Na5Zr2F13 (space group C2/m) by r2SCAN -> volume of the unit cell (40 atoms) 528.4 Å³
WTa (space group Cmm2) by EAM (force field) -> conventional cell volume (16 atoms) 268.6 Å³
CO2 (space group R-3c) by HSE06+D3 -> unit cell volume (hexagonal axes, Z = 24) 1088 Å³
WRh (space group Pmma) by PBEsol -> cell volume (4 atoms) 57.76 Å³, volume per atom 14.44 Å³
BiNbC2 (space group P6_3mc) by PET-OMAD-S+D3(BJ) (machine-learned potential) (remark: doubtful: it relaxed to a cell whose proportions differ from the given one's by over 8%) -> unit cell volume 138.5 Å³, number of atoms in the cell 8
rock-salt SrTe (space group Fm-3m) by PET-OMAD-S (machine-learned potential) -> volume of the unit cell 288.4 Å³, number of formula units Z 4
Mg4HgO5 (space group I4/m) by LDA -> cell volume V 205.0 Å³, number of formula units Z 2
CaSrZr2O6 (space group Amm2) by PBE -> conventional cell volume 288.9 Å³, number of formula units Z 2